Q: What does PBEsol+DMFT give for TiWPtAl3 [Amm2]?
A: The Sommerfeld parameter γ is 4.008 mJ/(mol K²).